Calculated properties

PET-OMAD-S (machine-learned potential) run on MgLa3O [Pm-3m] finished: lowest optical phonon at the zone centre (negative if imaginary) = 48.35 cm⁻¹, mean linear thermal expansion coefficient at 300 K = 13.15 10⁻⁶/K, mean Grüneisen parameter at 300 K = 1.408, heat capacity at constant pressure at 300 K = 121.80 J/(mol K), entropy at 298.15 K = 225.45 J/(mol K)
r2SCAN run on In3Al2P5 [I-4m2] finished: lowest optical phonon at the zone centre (negative if imaginary) = 59.48 cm⁻¹, mean linear thermal expansion coefficient at 300 K = 3.551 10⁻⁶/K, mean Grüneisen parameter at 300 K = 0.529, heat capacity at constant pressure at 300 K = 218.2 J/(mol K), entropy at 298.15 K = 277.8 J/(mol K)
PET-OMAD-S (machine-learned potential) run on VNb [Cmmm] finished: lowest optical phonon at the zone centre (negative if imaginary) = 167.4 cm⁻¹, mean linear thermal expansion coefficient at 300 K = 9.384 10⁻⁶/K, mean Grüneisen parameter at 300 K = 1.701, heat capacity at constant pressure at 300 K = 47.96 J/(mol K), entropy at 298.15 K = 66.48 J/(mol K)
PET-OMAD-S (machine-learned potential) run on CrB-type CaSi [Cmcm] finished: lowest optical phonon at the zone centre (negative if imaginary) = 162.9 cm⁻¹, mean linear thermal expansion coefficient at 300 K = 13.47 10⁻⁶/K, mean Grüneisen parameter at 300 K = 1.317, heat capacity at constant pressure at 300 K = 46.36 J/(mol K), entropy at 298.15 K = 55.76 J/(mol K); vs experimental value: heat capacity = 46.42 J/(mol K) (orthorhombic, 298.15 K), standard entropy = 45.19 J/(mol K) (orthorhombic, 298.15 K)